BaPt(AsO₄)₂ in P-3 was studied in r²SCAN, where its rigidity modulus equals 36.0 GPa, its Young's modulus (Y) equals 89.4 GPa, its Poisson's ratio (μ) equals 0.24, its crystallographic density Dx equals 6.02 g/cm³, its hydrostatic bulk modulus equals 56.2 GPa and its universal anisotropy equals 0.54. Within GGA-PBEsol, barium lutetium oxide (Ba₃Lu₂O₆) in I4/mmm is found to have a rigidity modulus of 41 GPa and a Young's modulus (Y) of 108 GPa. Within r²SCAN, magnesium nickel iron oxide (MgNi₁₀Fe₁₄O₃₂) in C2/m is found to have a rigidity modulus of 77 GPa and a Young's modulus (Y) of 205 GPa. intermetallic Ca₃Mg₂In₃ in Immm was studied in r²SCAN, where its rigidity modulus equals 26.7 GPa, its Young's modulus (Y) equals 64.4 GPa, its Poisson's ratio (μ) equals 0.21, its crystallographic density Dx equals 4.03 g/cm³, its hydrostatic bulk modulus equals 35.6 GPa and its universal anisotropy equals 0.69. copper chromium selenide (Cu₂CrSe₄) in P-42m was studied in r²SCAN+rVV10, where its rigidity modulus equals 15.8 GPa, its Young's modulus (Y) equals 40.3 GPa, its Poisson's ratio (μ) equals 0.27, its crystallographic density Dx equals 5.27 g/cm³, its hydrostatic bulk modulus equals 26.3 GPa and its universal anisotropy equals 2.5. Rb₂CdP₂O₇ in P2₁/c was studied in r²SCAN, where its rigidity modulus equals 15.2 GPa, its Young's modulus (Y) equals 40.0 GPa, its Poisson's ratio (μ) equals 0.31, its crystallographic density Dx equals 3.63 g/cm³, its hydrostatic bulk modulus equals 33.9 GPa and its universal anisotropy equals 0.78. FeSb₃ skutterudite was studied in r²SCAN, where its rigidity modulus equals 51 GPa and its Young's modulus (Y) equals 123 GPa. sodium strontium tantalum oxide (NaSr₃TaO₆) in R-3c was studied in r²SCAN, where its rigidity modulus equals 57.7 GPa, its Young's modulus (Y) equals 146 GPa, its Poisson's ratio (μ) equals 0.26, its crystallographic density Dx equals 5.83 g/cm³, its hydrostatic bulk modulus equals 102 GPa and its universal anisotropy equals 0.10.